| Compound | Space group | Method | Result |
|---|---|---|---|
| monoclinic Ti₂Mo₃Al₅ | C2/m, #12 | r2SCAN meta-GGA | volume of the unit cell (120 atoms) 1840 Å³ |
| trigonal InGa₂As₃ | P3m1, #156 | r2SCAN meta-GGA | volume of the unit cell 148.0 Å³; number of formula units Z 1 |
| cubic OsO₂ | Pa3̄, #205 | r2SCAN meta-GGA | volume of the unit cell 116.2 Å³; number of atoms in the cell 12; volume per atom 9.680 Å³ |
| inverse perovskite Ba₃GeO | Pnma, #62 | r2SCAN+rVV10 | volume of the unit cell (Z = 4) 609.6 Å³ |
| Rb2TiBr6 | Fm-3m | DFT (PBE) | volume of the unit cell 1259 Å³; number of formula units Z 4 |
| rhombohedral double perovskite Ba₂BiSbO₆ | - | SevenNet-l3i5+D3(BJ) (machine-learned potential) | volume of the unit cell (hexagonal axes, Z = 3) 478.0 Å³ |
| rhombohedral PdGeF₆ | R3̄, #148 | r2SCAN meta-GGA | volume of the unit cell (hexagonal axes) 299.8 Å³; number of formula units Z 3; volume per atom 12.49 Å³ |
| trigonal Ti₆N | P3̄1m, #162 | r2SCAN-L | volume of the unit cell (Z = 1) 107.6 Å³; volume per atom 15.38 Å³ |